Simulation summary

ZnBeSe2 (space group Pmn21), start: r²SCAN, carriers: holes by G0W0 from r²SCAN, with spin-orbit coupling where it matters, averaged at 300 K, over all directions → average hole effective mass (G0W0) 0.59 m_e
Zn2Sc3SbS8 (space group R-3m), start: r²SCAN, carriers: holes by G0W0 from r²SCAN, with spin-orbit coupling where it matters, averaged at 300 K, over all directions → average hole effective mass (G0W0) 0.70 m_e